First-principles data

SevenNet-l3i5 (machine-learned potential) run on GeTl₂Se₂O₈ (R-3m) finished: unit cell volume (hexagonal axes) = 675.6 Å³, number of atoms in the cell = 39
r²SCAN run on LaN₂ (Fm-3m) finished: unit cell volume (12 atoms) = 198.9 Å³
PET-OMAD-S (machine-learned potential) run on PbSi (F-43m) finished: unit cell volume (Z = 4) = 235.7 Å³
r²SCAN run on MoRu₄Al₃ (Im-3m) finished: unit cell volume (16 atoms) = 218.6 Å³
PET-MAD-S 1.6 (machine-learned potential) run on MgAgHg₂Te₄ (Ama2) finished: unit cell volume = 1083 Å³, number of formula units Z = 4, volume per atom = 33.85 Å³
r2SCAN+U run on Mn₃Fe₂Sn(PO₄)₆ (P1) finished: unit cell volume = 437.4 Å³, number of formula units Z = 1
rev-vdW-DF2 run on SiH4 (C2/c) (remark: doubtful: two programs disagree under rev-vdW-DF2) finished: unit cell volume (Z = 4) = 250.7 Å³
HSE run on YMn₂Al₂C (P4/mmm) (remark: doubtful: the cell isn't fully relaxed) finished: unit cell volume = 87.40 Å³, number of formula units Z = 1, volume per atom = 14.57 Å³
r2SCAN+rVV10 run on Ga₃Br₅ (Cm) finished: unit cell volume (Z = 2) = 498.4 Å³
GGA-PBEsol run on Pb₂YNbO₆ (C2/m) finished: unit cell volume = 283.0 Å³, number of atoms in the cell = 20
r²SCAN run on Ba3Au8Sn3 (C2/m) finished: unit cell volume = 707.8 Å³, number of atoms in the cell = 28
SevenNet-0 (machine-learned potential) run on ε-Cu3Sn (Pmmn) finished: unit cell volume = 115.7 Å³, number of atoms in the cell = 8
GGA-PBE run on PbSn₄Se₅ (I4/mmm) finished: unit cell volume (20 atoms) = 572.8 Å³, volume per atom = 28.64 Å³
Hartree-Fock run on Cu₂HgZrSe₂Te₂ (Fmm2) finished: unit cell volume = 1049 Å³, number of atoms in the cell = 32
GGA-PBEsol run on wurtzite SiGe (P63mc) finished: unit cell volume = 84.77 Å³, number of atoms in the cell = 4
GGA-PBEsol run on hexagonal tungsten monocarbide finished: unit cell volume = 20.57 Å³, number of atoms in the cell = 2